Computed values

Formula, Symmetry, Theory, Result
Rb3AuH6, I4/mmm, DFT-r2SCAN, electron effective mass in the ab plane 0.29 m₀; electron effective mass along c 1.6 m₀
WHfO4, "Cmmm, No. 65", r²SCAN+U, a-axis electron effective mass 0.66 m₀; electron effective mass along c 1.1 m₀; me*[010] 3.1 m₀
NbAg3I2F6, "C2/m, No. 12", DFT-r2SCAN, electron effective mass at 4° from the normal to the ab plane 9.3 m₀; me* at 4° from a 29 m₀
Zn5CsCl11, "C2/m, No. 12", r²SCAN+rVV10, CB effective mass me* at 19° from the a* direction 0.40 m₀; me*[010] 0.44 m₀; electron mass 19° off the c-axis 0.48 m₀
EuBaSiS4, "P21/m, No. 11", r²SCAN+rVV10, electron effective mass along c 0.58 m₀; me*[010] 0.86 m₀; effective electron mass along a* 1.7 m₀
CoAgCa2N2, "Pmmm, No. 47", DFT-r2SCAN, me*[010] 0.39 m₀; a-axis electron effective mass 0.60 m₀; electron effective mass along c 5.4 m₀
potassium metaarsenate, "Pbcn, No. 60", DFT-r2SCAN, electron effective mass along c 0.52 m₀; me*[010] 0.63 m₀; a-axis electron effective mass 0.66 m₀
α-strontium aluminate, -, DFT-r2SCAN, me* at 40° from a 0.43 m₀; me*[010] 0.44 m₀; electron effective mass at 40° from the normal to the ab plane 0.46 m₀
CsK2BAs2, C2/c, r²SCAN+rVV10, me*[010] 0.40 m₀; electron effective mass at 9° from the normal to the ab plane 0.50 m₀; me* at 9° from a 0.62 m₀
MoV2CrO6, "R3, No. 146", r²SCAN+U, electron effective mass along c 42 m₀
1111-type FeCaAsF, -, DFT-r2SCAN, electron effective mass in the ab plane 2.0 m₀; electron effective mass along c 33 m₀
PbB2F8, "C2/m, No. 12", DFT-r2SCAN, electron effective mass along an axis tilted 21 degrees from [10−1] 0.96 m₀; me*[010] 1.1 m₀; electron effective mass along an axis tilted 29 degrees from [101] 1.5 m₀
Cr2Al4Mn3O12, "C2/m, No. 12", r²SCAN+U, electron effective mass along c 1.6 m₀; me*[010] 3.5 m₀; effective electron mass along a* 40 m₀
zinc metasilicate, "Ibam, No. 72", DFT-r2SCAN, electron effective mass along c 0.43 m₀; a-axis electron effective mass 0.46 m₀; me*[010] 0.47 m₀
NaFe2O3, P21/m, r²SCAN+U, me*[010] 1.8 m₀; electron effective mass at 5° from the normal to the ab plane 13 m₀
BrF4·2HF, "Pc, No. 7", r²SCAN+rVV10, a-axis electron effective mass 7.2 m₀
WCrO3, "P21/c, No. 14", r²SCAN+U, electron effective mass along c 1.6 m₀; me*[010] 4.4 m₀
UPbLi2Se4, "P2/m, No. 10", DFT-r2SCAN, me*[010] 2.7 m₀; a-axis electron effective mass 3.6 m₀
ordered CsYTe1.5Se0.5, "P3m1, No. 156", r²SCAN+rVV10, electron effective mass in the ab plane 0.45 m₀; electron effective mass along c 0.61 m₀
HfZrO4, Cmmm, DFT-r2SCAN, a-axis electron effective mass 0.62 m₀; electron effective mass along c 0.72 m₀; me*[010] 13 m₀
NaPa2UO8, F222, DFT-r2SCAN, me*[010] 6.8 m₀; a-axis electron effective mass 9.9 m₀
Hf4BaN6, "Cmcm, No. 63", DFT-r2SCAN, a-axis electron effective mass 0.34 m₀; electron effective mass along c 1.7 m₀; me*[010] 1.9 m₀
C17H13ClN4O, "P-1, No. 2", r²SCAN+rVV10, electron effective mass along an axis tilted 7 degrees from [101] 2.7 m₀; electron effective mass along an axis tilted 10 degrees from [110] 21 m₀; electron effective mass along an axis tilted 12 degrees from [1−1−1] 36 m₀
Ac2FeN3, Immm, DFT-r2SCAN, a-axis electron effective mass 0.28 m₀; electron effective mass along c 0.52 m₀; me*[010] 2.1 m₀
Na3In2P3O12, "C2/c, No. 15", DFT-r2SCAN, electron mass 5° off the c-axis 0.44 m₀; me*[010] 0.45 m₀; CB effective mass me* at 5° from the a* direction 0.55 m₀
TiLa2Rb2S6, "C2/m, No. 12", r²SCAN+rVV10, me*[010] 2.7 m₀; CB effective mass me* at 11° from the a* direction 3.2 m₀; electron mass 11° off the c-axis 6.2 m₀
FeGdO4, "I41/amd, No. 141", r²SCAN+U, electron effective mass in the ab plane 1.5 m₀; electron effective mass along c 1.8 m₀
C14H12O10Pb2S2, "P21/c, No. 14", r²SCAN+rVV10, electron effective mass at 2° from the normal to the ab plane 2.7 m₀; me* at 2° from a 14 m₀; me*[010] 20 m₀
Na3NdTb2S6, C2/m, DFT-r2SCAN, me*[010] 0.50 m₀; a-axis electron effective mass 0.50 m₀; electron effective mass perpendicular to the ab plane 0.70 m₀
CoCaF4, "I41/a, No. 88", r²SCAN+U, electron effective mass in the ab plane 47 m₀
CrBeNaSe3, "Cmcm, No. 63", DFT-r2SCAN, electron effective mass along c 0.43 m₀; a-axis electron effective mass 3.2 m₀
scandium(III) telluride, "Fddd, No. 70", r²SCAN+rVV10, a-axis electron effective mass 0.37 m₀; electron effective mass along c 0.39 m₀; me*[010] 0.42 m₀